First-principles data

We ran DFT (r2SCAN) on Ca<sub>2</sub>Ni<sub>4</sub>RhAs<sub>3</sub> [P-4m2, no. 115] and found that its energy above hull is 88 meV/atom, its cohesive energy is 4.29 eV/atom, its states at Fermi level is 0.74 per eV per atom, its unenhanced Sommerfeld coefficient is 17.5 mJ/(mol K²) and its density is 6.70 g/cm³. We ran DFT (r2SCAN) on VNi3Al2 [P4/mmm] and found that its energy above hull is 31 meV/atom, its cohesive energy is 4.79 eV/atom, its states at Fermi level is 0.51 per eV per atom, its unenhanced Sommerfeld coefficient is 7.14 mJ/(mol K²) and its density is 6.53 g/cm³. When RbCaMn2I8 [P-3] is calculated with r²SCAN+U+rVV10, the energy above hull is 112 meV/atom, the states at Fermi level is 0.62 per eV per atom, the unenhanced Sommerfeld coefficient is 17.6 mJ/(mol K²), the density is 4.20 g/cm³ and the formation energy with spin-orbit coupling is -1.067 eV/atom. When ScNiBN [P4/nmm, no. 129] is calculated with DFT (r2SCAN), the energy above hull is 23 meV/atom, the cohesive energy is 6.14 eV/atom, the states at Fermi level is 0.36 per eV per atom, the unenhanced Sommerfeld coefficient is 3.40 mJ/(mol K²) and the density is 5.32 g/cm³. When YRuGe [I4/mmm, no. 139] is calculated with DFT (r2SCAN), the energy above hull is 0.0 meV/atom, the cohesive energy is 5.57 eV/atom, the states at Fermi level is 0.38 per eV per atom, the unenhanced Sommerfeld coefficient is 2.64 mJ/(mol K²) and the density is 7.34 g/cm³. We ran DFT (r2SCAN) on Ba2Zn3Ga5 [P-4m2] and found that its energy above hull is 34 meV/atom, its cohesive energy is 2.67 eV/atom, its states at Fermi level is 0.40 per eV per atom, its unenhanced Sommerfeld coefficient is 9.4 mJ/(mol K²) and its density is 6.18 g/cm³. When CoAl<sub>5</sub> [I4/mcm, no. 140] is calculated with DFT (r2SCAN), the energy above hull is 30 meV/atom, the cohesive energy is 4.01 eV/atom, the states at Fermi level is 0.25 per eV per atom, the unenhanced Sommerfeld coefficient is 3.54 mJ/(mol K²) and the density is 3.51 g/cm³. We ran r²SCAN+rVV10 on Y6BiSb2As3 [C2/m] and found that its energy above hull is 24 meV/atom, its cohesive energy is 5.16 eV/atom, its states at Fermi level is 0.12 per eV per atom, its unenhanced Sommerfeld coefficient is 3.5 mJ/(mol K²), its density is 6.18 g/cm³ and its formation energy with spin-orbit coupling is -1.550 eV/atom. We ran DFT (r2SCAN) on Sr2Pd4SnAs3 [P-4m2] and found that its energy above hull is 64 meV/atom, its cohesive energy is 3.98 eV/atom, its states at Fermi level is 0.56 per eV per atom, its unenhanced Sommerfeld coefficient is 13.3 mJ/(mol K²), its density is 7.58 g/cm³ and its formation energy with spin-orbit coupling is -0.794 eV/atom. When K<sub>3</sub>Hg<sub>11</sub> [Immm, no. 71] is calculated with DFT (r2SCAN), the energy above hull is 9 meV/atom, the cohesive energy is 0.78 eV/atom, the states at Fermi level is 0.32 per eV per atom, the unenhanced Sommerfeld coefficient is 10.4 mJ/(mol K²), the density is 9.36 g/cm³ and the formation energy with spin-orbit coupling is -0.241 eV/atom. In the lab, it shows a density of 10.13 g/cm³ (α-La3Al11 type, X-ray density from lattice parameters). When TaNb<sub>2</sub>Ru<sub>3</sub> [Pmma, no. 51] is calculated with DFT (r2SCAN), the energy above hull is 5 meV/atom, the cohesive energy is 6.97 eV/atom, the states at Fermi level is 0.34 per eV per atom, the unenhanced Sommerfeld coefficient is 4.80 mJ/(mol K²), the density is 11.74 g/cm³ and the formation energy with spin-orbit coupling is -0.353 eV/atom. We ran r²SCAN+U+rVV10 on CsPb2NiCl8 [P-1] and found that its energy above hull is 99 meV/atom, its states at Fermi level is 0.40 per eV per atom, its unenhanced Sommerfeld coefficient is 11.3 mJ/(mol K²), its density is 4.43 g/cm³ and its formation energy with spin-orbit coupling is -1.235 eV/atom. When La<sub>3</sub>GaBr<sub>3</sub> [Pm-3m, no. 221] is calculated with r²SCAN+rVV10, the energy above hull is 0.0 meV/atom, the cohesive energy is 4.49 eV/atom, the states at Fermi level is 0.23 per eV per atom, the unenhanced Sommerfeld coefficient is 3.85 mJ/(mol K²) and the density is 5.29 g/cm³. When C15 ScFe<sub>2</sub> is calculated with DFT (r2SCAN), the energy above hull is 0.0 meV/atom, the cohesive energy is 4.62 eV/atom, the states at Fermi level is 0.63 per eV per atom, the unenhanced Sommerfeld coefficient is 4.44 mJ/(mol K²) and the density is 5.96 g/cm³. When K<sub>2</sub>TlCeS<sub>4</sub> [P2/m, no. 10] is calculated with r²SCAN+rVV10, the energy above hull is 56 meV/atom, the cohesive energy is 4.03 eV/atom, the states at Fermi level is 0.75 per eV per atom, the unenhanced Sommerfeld coefficient is 14.08 mJ/(mol K²), the density is 4.30 g/cm³ and the formation energy with spin-orbit coupling is -1.414 eV/atom. We ran DFT (r2SCAN) on Mn<sub>31</sub>Si<sub>12</sub> [P321, no. 150] and found that its energy above hull is 67 meV/atom, its cohesive energy is 3.87 eV/atom, its states at Fermi level is 0.57 per eV per atom, its unenhanced Sommerfeld coefficient is 57.6 mJ/(mol K²) and its density is 6.00 g/cm³.